Simulation summary

EuRe$_2$BSi (#63) was studied in PBE+U (remark: another spin order may be lower), where its total magnetic moment per formula unit equals 6.96 μB.
Within r2SCAN+rVV10, AgNb2F12 (P-1) is found to have a magnetic moment per formula unit of 0.00 μB.
NbO$_2$Br$_2$ (#2) was studied in r2SCAN+D4, where its net moment per formula unit equals 0.00 μB.
Within r2SCAN meta-GGA, TaNi$_2$Pt (#31) is found to have a net magnetic moment per f.u. of 0.00 μ_B.
Within r2SCAN meta-GGA, La3AcSi4O13 (P-1) is found to have a magnetic moment per formula unit of 0.00 μB.
CaLa$_2$Pt$_3$As$_3$ (#167) was studied in r2SCAN meta-GGA, where its net magnetisation equals 0.00 μB per formula unit.
Within r2SCAN meta-GGA, claudetite II (As$_2$O$_3$) (#14) is found to have a magnetic moment per formula unit of 0.00 μB.
HfMo (P4/nmm) was studied in DFT (PBE), where its magnetic moment equals 0.00 μB/formula unit.
FeCo$_2$ (#123) was studied in OFR2, where its total spin moment equals 6.3 μB per formula unit.
Within r2SCAN meta-GGA, MnRuGa (#119) is found to have a magnetic moment per formula unit of 0.00 μB.
Within DFT (PBEsol), KCuCrN2 (P-4m2) (remark: another spin order may be lower) is found to have a magnetic moment of 2.00 μB/formula unit.
Within r2SCAN meta-GGA, Sn$_4$C (#51) is found to have a magnetic moment per formula unit of 0.00 μB.
Within r2SCAN+rVV10, K$_3$Mo$_2$Br$_9$ (#176) is found to have a magnetic moment per formula unit of 0.00 μB.
Within r2SCAN meta-GGA, CrNi$_2$Ir (#129) is found to have a total spin moment of 0.00 μB/formula unit.
Within r2SCAN meta-GGA, InMo$_4$S$_8$ (#216) is found to have a magnetic moment of 1.00 μB/formula unit.
Within r2SCAN meta-GGA, Na$_4$Cu$_4$Se$_3$S (#99) is found to have a total spin moment of 0.00 μB per formula unit.